First-principles data

Task: estimate the r²SCAN result for AlVNb6 (Cmmm).
Answer: average Bader volume of Nb 18.0 Å^3, average Bader volume of V 13.9 Å^3 and average Bader volume of Al 16.1 Å^3

Q: What does dielectric-dependent PBE0 give for the a-Ta0.6Hf0.4O2.3/Ge7Sn interface (remark: a learned potential made the glass; this method failed its lab check)?
A: The calculated insulator band gap is 5.631 eV.

Task: estimate the r²SCAN+rVV10 result for monolayer SnS2 on Ru(11-20) (remark: the sheet didn't stay whole).
Answer: unrelaxed work of adhesion 7.058 J/m2, monolayer–substrate separation 1.24 angstrom, WF of the contact 4.445 eV and vacuum level (VL) shift due to the added sheet 1.206 eV

Task: estimate the r²SCAN result for RhIrTa6 (Pm-3) (using the Mo6IrRh cell parameters).
Answer: density of states N(E) averaged over approximately E_F ± 0.2 eV 0.418 states/eV per atom

Q: What does r²SCAN give for Ca3LaIr2 (C2/m)?
A: The real dielectric function ε_1(633 nm) is -0.51 and the imaginary part of the dielectric function at 633 nm is 16.

Q: What does HSE give for TiNi4Ga (Cmmm) (on the lattice of ScNi4Ga)?
A: The density of states N(E) averaged over approximately E_F ± 0.2 eV is 0.566 states/eV per atom.

Task: estimate the r²SCAN result for VYSr2O6 (C2/m).
Answer: volume 13.2 Å³ per atom

Task: estimate the HSE12s result for stannite CdCu2GeTe4 (remark: doubtful).
Answer: calculated maximum gap around the Fermi energy 0.742 eV

Task: estimate the r²SCAN result for Nb2SrBa3O9 (P6_3/mmc) ((0001) plane strained biaxially by +3%, remaining dimensions unchanged).
Answer: calculated E_gap 3.81 eV

When Ag2CdGeS4 (Pmn21) is measured, the density is 4.8334 g/cm³ (orthorhombic, Pmn2_1, X-ray density).
Q: What does r²SCAN give for Ag2CdGeS4 (Pmn21)?
A: The G is 15.7 GPa, the Young's modulus is 43.3 GPa, the Poisson coefficient is 0.38, the crystal density is 4.78 g/cc, the bulk modulus is 58.4 GPa and the elastic anisotropy index Aᵁ is 0.33.

Q: What does r²SCAN give for YLiS2 (R-3m)?
A: The maximum polar LO phonon wavenumber is 361 1/cm.

Q: What does r²SCAN+rVV10 give for amorphous Hf31La24Sr24Al21 oxide (remark: a learned potential made the glass)?
A: The volumetric mass density is 6.18 g/cc.

Task: estimate the r²SCAN result for Cu2Pd3B (Cmmm).
Answer: average Bader volume of Pd 15.4 Å^3, average Bader volume of Cu 12.0 Å^3 and average Bader volume of B 6.2 Å^3

Q: What does r²SCAN+U give for VK2O3 (Cmcm) (remark: the magnetic order is undecided)?
A: The magnetic moment per atom is 0.17 μB per atom.

Q: What does r²SCAN give for WLa3O6Cl3 (P6_3/m)?
A: The elastic tensor component C11 is 166 GPa, the elastic tensor component C12 is 67.0 GPa, the elastic tensor component C13 is 53.7 GPa, the elastic tensor component C33 is 206 GPa and the elastic tensor component C44 is 47.7 GPa.

Q: What does r²SCAN give for MoScC2 (P6_3/mmc)?
A: The volume is 11.1 Å³ per atom.